First-principles data

Within strained cells' stresses (r2SCAN+rVV10), CaIn2P2 (P63/mmc) (temperature: 600, bands: hse06, carriers: holes, doping: 19) is found to have a longitudinal modulus used as AMSET input of 116 GPa.
Cu₂HgSiTe₄ (I4̄, no. 82) was studied in strained cells' stresses (r2SCAN), where its longitudinal modulus used as AMSET input equals 84 GPa.
Within strained cells' stresses (r2SCAN), CsAl(SeO₄)₂ (P3̄, no. 147) is found to have a longitudinal modulus used as AMSET input of 64 GPa.